DFT results

Q: What does r2SCAN give for MgSc3GeN5 (space group Cmc2_1)?
A: The conventional cell volume is 1819 Å³ and the number of atoms in the cell is 160.

Task: estimate the r2SCAN result for Nb2Ru (space group P-3m1).
Answer: cell volume V (Z = 2) 98.13 Å³

Q: What does PBE give for HfTaV2Si4 (space group Pmmm)?
A: The cell volume V (8 atoms) is 119.5 Å³ and the volume per atom is 14.94 Å³.

Q: What does MACE-MPA-0+D3(BJ) (machine-learned potential) give for Cu3VSe3S (space group R3m)?
A: The volume of the unit cell (hexagonal axes) is 484.1 Å³ and the number of atoms in the cell is 24.

Q: What does SevenNet-l3i5 (machine-learned potential) give for Cs2TeO4 (space group I4/mmm) (remark: doubtful: it relaxed to a cell whose proportions differ from the given one's by over 8%)?
A: The volume of the conventional unit cell is 292.3 Å³ and the number of formula units Z is 2.

Q: What does r2SCAN+rVV10 give for Cs12HfSiTe2F16 (space group P4/mmm)?
A: The unit cell volume (Z = 1) is 813.8 Å³.

Task: estimate the PET-MAD-S 1.6 (machine-learned potential) result for NbCu2Ir (space group P4/mmm).
Answer: volume of the unit cell 56.32 Å³ and number of formula units Z 1

Q: What does r2SCAN+rVV10 give for Zn3AlAs3 (space group Cm)?
A: The volume of the conventional unit cell (Z = 2) is 289.9 Å³.

Task: estimate the PBEsol result for YScO3 (space group Imma).
Answer: volume of the conventional unit cell 246.2 Å³ and number of formula units Z 4

Task: estimate the PET-OMat-S (machine-learned potential) result for YN (space group P6_3/mmc).
Answer: unit cell volume (Z = 2) 69.03 Å³ and volume per atom 17.26 Å³

Q: What does WC give for V4InZnC2 (space group P-6m2)?
A: The unit cell volume is 98.63 Å³, the number of formula units Z is 1 and the volume per atom is 12.33 Å³.

Q: What does LDA give for 2H-WSe2?
A: The cell volume (6 atoms) is 116.7 Å³ and the volume per atom is 19.46 Å³.